{"formula": "PbSi2N4", "sg": "Cc", "xc": "PET-OMAD-S (machine-learned potential)", "unit-cell volume [Å³]": 332.0, "number of formula units Z": 4}
{"formula": "Pt3Ag", "sg": "R-3m", "xc": "r2SCAN meta-GGA", "unit-cell volume (hexagonal axes, 12 atoms) [Å³]": 187.8}
{"formula": "Ba3IrN3", "sg": "P63/m", "xc": "r2SCAN+rVV10", "unit-cell volume (14 atoms) [Å³]": 313.7}
{"formula": "orthorhombic VTe", "sg": "Cmcm, orthorhombic", "xc": "DFT (PBEsol)", "unit-cell volume (8 atoms) [Å³]": 165.5}
{"formula": "Ga3PAsSb", "sg": "P3m1", "xc": "DFT (PBEsol)", "unit-cell volume [Å³]": 142.3, "number of atoms in the cell": 6}
{"formula": "cubic Cu", "sg": "Im-3m, cubic", "xc": "GFN1-xTB (tight binding)", "unit-cell volume [Å³]": 28.21, "number of atoms in the cell": 2}
{"formula": "orthorhombic Cd₂OSe", "sg": "Pnma, orthorhombic", "xc": "PBE0-1/3", "unit-cell volume [Å³]": 323.9, "number of formula units Z": 4}
{"formula": "tetragonal VLi₂Te₂", "sg": "P-4m2, tetragonal", "xc": "PET-OMat-S (machine-learned potential)", "unit-cell volume (5 atoms) [Å³]": 133.4, "volume per atom [Å³]": 26.69}
{"formula": "Cs8CrAs14O4", "sg": "C2", "xc": "r2SCAN+rVV10", "unit-cell volume [Å³]": 1785, "number of atoms in the cell": 54}
{"formula": "orthorhombic Si₃N₂O₃", "sg": "Cmc2₁, orthorhombic", "xc": "DFT (PBEsol)", "unit-cell volume (Z = 4) [Å³]": 290.2}
{"formula": "tetragonal SnPb₂SrTe₄", "sg": "P4/mmm, tetragonal", "xc": "r2SCAN+rVV10", "unit-cell volume (Z = 1) [Å³]": 275.7, "volume per atom [Å³]": 34.46}
{"formula": "monoclinic GaAlOs₄La₄", "sg": "C2, monoclinic", "xc": "r2SCAN meta-GGA", "unit-cell volume [Å³]": 452.5, "number of atoms in the cell": 20}